r2SCAN+U predicts that NaUO₃ (Pnma) (at 300 K) has a force from third-order IFCs as % of that from second-order IFCs at classical thermal displacements of 15, a four-phonon percentage of the total scattering rate of heat-carrying phonons of 11 and a percentage contribution of tunneling to thermal conductivity of 14.